Crystal, Symmetry, Functional, Average QTAIM charge of Au [e], Average QTAIM charge of In [e], Average QTAIM charge of Ga [e]
Au6InGa, "P4/mmm, no. 123", r2SCAN, -0.27, 0.92, 0.69